Calculated properties

[HSE06 hybrid DFT] Mg3Hf2ZrN6 [C2/m]: theoretical energy band gap = 2.17 eV
[r2SCAN meta-GGA] Ga2Sr3Zn2 [C2/m]: bare conduction-electron plasma energy Ep = 3.09 eV, smallest eigenvalue of the unscreened plasma frequency tensor = 2.01 eV, lowest bulk plasmon energy = 10.65 eV, localized surface plasmon resonance quality factor −ε1/ε2 at 633 nm = 0.24, solar absorptivity of the opaque material = 45 %, T_vis of a 10 nm film = 38 %